r2SCANh predicts that SrMn₂As₂ (I4/mmm, No. 139) has a cell volume V (10 atoms) of 224.1 Å³ and a volume per atom of 22.41 Å³.